Computed values

Crystal  Symmetry  System  Functional  Remark  Result
WMo3Se8 (0001)  #187  top layer Se, then Mo, Se, Se, Mo, Se, Se and Mo, from the bulk band edges  HSE06  -  surface electron affinity 3.94 eV
BiZn2VO6  #2  vanadium-on-Zn antisite defect, Wyckoff 2i, at 0.28 0.39 0.67 in direct coordinates  r2SCAN with HSE06 band edges  -  no-phonon line energy for electron trapping by the defect in charge state +3 2.27 eV; lattice relaxation energy for electron capture by the +3 charge state 0.78 eV; mean phonon energy of the q → q − 1 electron-capture transition with q = +3 72 meV; lower bound to the Huang-Rhys S factor for electron capture at a centre in charge state +3 10.7; classical CC-diagram barrier to nonradiative electron trapping by a defect of charge +3 0.72 eV; PL band maximum ħω_max for radiative capture of a CBM electron in charge state +3 1.49 eV
thiospinel CoRh2S4  Fd-3m  -  r2SCAN  -  EFG tensor eigenvalue Vzz for Co 0.00 ×10²¹ V/m²; EFG tensor eigenvalue Vzz for Rh -4.09 ×10²¹ V/m²; EFG asymmetry parameter η at the Rh site 0.00; EFG tensor eigenvalue Vzz for S 0.51 ×10²¹ V/m²; EFG asymmetry parameter η at the S site 0.00; unsigned quadrupole coupling constant (QCC) of S 0.853 MHz
Sr5InGa5  #187  Ca substitutional on Sr (5-fold site), on 1 of 15 sublattice sites  optB88-vdW  -  electronic density of states near the Fermi level (within about 0.4 eV) 0.548 states/eV per atom
SrIrGe3  #107  -  r2SCAN  -  number of electrons in occupied 5d states per Ir atom 8.2; centre of gravity of the occupied Ir 5d states with respect to the Fermi energy -3.05 eV; number of electrons in occupied 4s states per Ge atom 1.5; centre of gravity of the occupied Ge 4s states with respect to the Fermi energy -8.45 eV; number of electrons in occupied 4p states per Ge atom 2.8; centre of gravity of the occupied Ge 4p states with respect to the Fermi energy -3.30 eV
Hf4PtPd  #123  -  LDA  -  softest optical mode frequency at q = 0 (negative if unstable) 63.47 1/cm
TlCuNpBr6  #163  -  r2SCAN+U+rVV10  -  energy above the hull (EAH) 56 meV atom⁻¹; D_calc 5.46 g/cm³; ΔHf (incl. SOC) -1.178 eV atom⁻¹
ZrPTe  #129  -  r2SCAN+rVV10  -  unscreened Drude plasma energy 4.22 eV; lowest principal unscreened plasma frequency 1.09 eV; energy of the lowest-lying plasmon 18.15 eV; opaque-surface solar absorptance α_sol 56 %; light transmittance τv of a 10 nm layer 38 %; energy width ΔE of the hyperbolic window 0.68 eV
LiAg3F4  Pmn21  -  r2SCAN  -  number of electrons in occupied 4d states per Ag atom 9.9; occupied Ag 4d band centre relative to the VBM -1.38 eV; number of electrons in occupied 2p states per F atom 5.7; occupied F 2p band centre relative to the VBM -3.64 eV
NaCeP2Se6  #14  -  PBE  -  calculated bandgap 0.28 eV
PdTe  #225  -  r2SCAN  -  Re εr at 633 nm wavelength -16; imaginary part of the relative permittivity at 633 nm 3.2
Ba3SrMg2Si4O14  #8  -  HSE06  -  D_calc 4.111 g/cm³; nearest-neighbor distance averaged over all atoms 1.820 Å; a 11.50 Å; lattice parameter b 11.61 Å; lattice parameter c 5.353 Å; ∠(a, c) of the conventional cell 90.47 deg
AgAu4In  C2/m  -  r2SCAN  -  C44 19.1 GPa; C55 11.3 GPa; C66 24.1 GPa; C15 5.8 GPa; C25 -7.4 GPa; C35 -3.8 GPa
CrO(PO4)  Pnma  -  HSE06+D3  -  calculated minimum vertical gap between the valence and conduction bands 3.43 eV; D_calc 3.32 g/cm³; energy relative to competing phases 98 meV atom⁻¹
Ba2NiTcO6  #166  -  r2SCAN+U  -  Curie temperature (Tc) 101 K; mean-field ordering temperature 184 K; θCW 76 K; spin-wave bandwidth 198 meV; spin-wave stiffness constant D 137 meV Å²; exchange stiffness A 1.2 pJ/m
Zr5Pb3Se  P63/mcm  -  r2SCAN  -  u_rms,∥c(Zr, 298 K) 0.083 Å; rms displacement of Zr perpendicular to c at 298 K 0.073 Å; u_rms,∥c(Pb, 298 K) 0.082 Å; rms displacement of Pb perpendicular to c at 298 K 0.070 Å; u_rms,∥c(Se, 298 K) 0.063 Å; rms displacement of Se perpendicular to c at 298 K 0.086 Å
Ce2FeRu3  #166  neutral vacant Fe site  r2SCAN+rVV10  -  vacancy-induced change in total magnetic moment 2.57 μB
Pb2ZnSn3S6  #12  -  SevenNet-l3i5 (machine-learned potential)  -  softest optical mode frequency at q = 0 (negative if unstable) -89.47 1/cm
La4Co  I41/amd  -  r2SCAN  -  number of electrons in occupied 5d states per La atom 2.3; centre of gravity of the occupied La 5d states with respect to the Fermi energy -1.26 eV; number of electrons in occupied 4f states per La atom 0.1; centre of gravity of the occupied La 4f states with respect to the Fermi energy -1.31 eV; number of electrons in occupied 3d states per Co atom 7.9; centre of gravity of the occupied Co 3d states with respect to the Fermi energy -1.99 eV
Pt7Pd2  P-62m  -  WC  -  electronic density of states near the Fermi level (within about 0.2 eV) 1.863 states/eV per atom
LiMnO4  Cmcm  -  r2SCAN  -  maximum phonon frequency 1046 1/cm; maximum ωLO(Γ) 1046 1/cm; arithmetic mean of the phonon frequencies 419 1/cm; Debye temperature from the mean lattice vibrational frequency 804 K; maximum phonon gap width Δω_max 467 1/cm; zero-point vibrational energy 77.9 meV atom⁻¹
MgZn3  #166  -  r2SCAN  -  average net Bader charge per Mg atom 1.57 e; average net Bader charge per Zn atom -0.52 e
LaPu2I6  #12  -  r2SCAN+rVV10  -  5d-projected local density of states at the Fermi level per eV per lanthanum atom 0.89; 4f-projected local density of states at the Fermi level per eV per lanthanum atom 0.16; 6d-projected local density of states at the Fermi level per eV per plutonium atom 0.27; 5f-projected local density of states at the Fermi level per eV per plutonium atom 1.93; 5p-projected local density of states at the Fermi level per eV per iodine atom 0.036
Bi2GeTe4  R-3m  -  HSE06 + SOC  -  intrinsic a-axis thermopower at 300 K -29 μV K⁻¹; intrinsic a-axis thermopower at 600 K 23 μV K⁻¹; intrinsic a-axis thermopower at 900 K 28 μV K⁻¹; thermoelectric power of the undoped crystal parallel to the c axis at 300 K 3 μV K⁻¹; thermoelectric power of the undoped crystal parallel to the c axis at 600 K 307 μV K⁻¹; thermoelectric power of the undoped crystal parallel to the c axis at 900 K 306 μV K⁻¹
a-C66H26Si8 (mass density 2.274 g cm⁻³)  -  -  r2SCAN+rVV10  a learned potential made the glass; this method failed its lab check; its conductivities tend to be low  thermal conductivity (Allen-Feldman, 100 K) 0.393 W/(m·K); thermal conductivity (Allen-Feldman, 150 K) 0.638 W/(m·K); thermal conductivity (Allen-Feldman, 200 K) 0.848 W/(m·K); thermal conductivity (Allen-Feldman, 250 K) 1.02 W/(m·K); thermal conductivity (Allen-Feldman, 400 K) 1.36 W/(m·K); thermal conductivity (Allen-Feldman, 500 K) 1.50 W/(m·K)
SrPu4O12  C2/m  -  r2SCAN  -  energy above the hull (EAH) 121 meV atom⁻¹; crystal binding energy relative to isolated atoms 5.72 eV atom⁻¹; D_calc 7.26 g/cm³; ΔHf (incl. SOC) -2.934 eV atom⁻¹
In0.367Al0.633N  #186  random alloy  HSE06  -  calculated bandgap 3.00 eV
amorphous 58.7Ta2O5–41.3SiO2 (mol%)  -  -  r2SCAN+rVV10  a learned potential made the glass  material density 5.867 g/cm³; Young modulus 73.075 GPa; average cation CN 5.011; avg. bond length 1.872 Å; formation energy E_f -2.982 eV atom⁻¹
NaLa16Cu15Sb32  #121  -  r2SCAN  -  rigidity modulus 29 GPa; Young modulus 77 GPa
Ti3Ni  Cmcm  -  r2SCAN  -  EFG tensor eigenvalue Vzz for Ni -4.65 ×10²¹ V/m²; EFG asymmetry parameter η at the Ni site 0.30; unsigned quadrupole coupling constant (QCC) of Ni 18.2 MHz; highest pure quadrupole resonance frequency of nickel 9.23 MHz
Ba3Ho2Cu2PtO10  #12  -  r2SCAN+U  4f levels left out  energy above the hull (EAH) 0.0 meV atom⁻¹; D_calc 7.92 g/cm³; μ_net without 4f moments 0.00 μB per formula unit; ΔHf (incl. SOC) -2.512 eV atom⁻¹
Ca2IrBiO6  P-1  on the lattice of Sr2IrBiO6  r2SCAN  doubtful  electronic density of states near the Fermi level (within about 0.2 eV) 0.382 states/eV per atom; near-EF spin polarization -97.51 %; maximum site-projected spin moment 0.964 μB